According to r²SCAN+U, CuCoGaO₄ (Imma, No. 74) (temperature: 600 K) has a lattice thermal conductivity κ_L of 13 W/mK, an isotopically pure lattice thermal conductivity of 13 W/mK, a lattice contribution to the thermal conductivity with 100 nm grains of 7.1 W/mK, a thermal diffusivity α (lattice only) of 3.4 mm²/s, a volumetric heat capacity at constant volume of 3.76 MJ/(m³ K) and a heat-capacity-weighted anharmonic phonon linewidth as a percentage of frequency of 2.5. According to PBEsol+DMFT, Sr₂RuAgN (P4/mmm, No. 123) has a maximum long-time d-shell magnetic moment in the paramagnetic phase of 0.098 μ_B, a largest instantaneous d-electron local moment of 1.467 μ_B and a m*/m_band of 1.118. According to MN15, TiNH (F-43m) (on the lattice of ZrNH) has a calculated bandgap of 2.82 eV. At the MACE-MPA-0 (machine-learned potential) level, Hf₃TiC₂N₂ (P4mm, No. 99) shows a minimum optical phonon frequency ω_min at the Γ point (imaginary modes negative) of 101.6 cm⁻¹. According to r2SCAN, Na3DyEr2S6 (C2/m) (remark: 4f levels left out) has an energy above the ground-state hull of 0.0 meV per atom and a density ρ of 4.71 g/cc. According to PBEsol, Mg₄TiAg (P4/mmm, No. 123) (remark: without LO-TO splitting) has a top zone-centre optical mode of 263 cm⁻¹. At the r2SCAN level, BaUO₄(010) (Pbcm, No. 57) (top layer half a layer of O, then Ba) shows a tensile surface stress τ averaged over in-plane directions of 0.1 N/m. At the r2SCAN level, Ca₃PdZn₈ (R3̄m, No. 166) shows a real dielectric function ε_1(633 nm) of -17 and a dielectric loss factor ε″ at 633 nm wavelength of 18.